* Hf2NbC3 (P-3m1, no. 164), (10-11) face, terminated by a half-occupied layer of Nb over C: r2SCAN surface energy γ 2.6 J/m^2
* La3CuGeS7 (P63, no. 173), (10-12) face: r2SCAN (remark: may be polar) surface energy γ 0.7 J/m^2
* Co3Ni (Pm-3m, no. 221), (111) face: r2SCAN surface energy γ 2.3 J/m^2
* Ta5W2 (R-3m, no. 166), (11-20) face: r2SCAN surface energy γ 2.8 J/m^2
* SrV3O7 (Pnma, no. 62), (100) face, terminated by 2 O over O: r²SCAN+U surface energy γ 0.8 J/m^2
* Cs4Te3SeS2 (P1), (11-2) surface: r²SCAN+rVV10 surface energy γ 0.3 J/m^2
* MnIr4Ga (P-3m1, no. 164), (0001) face: r2SCAN surface energy γ 1.7 J/m^2
* Li2AgIn4Rh5F30 (P-3), (0001) surface: r2SCAN surface energy γ 0.3 J/m^2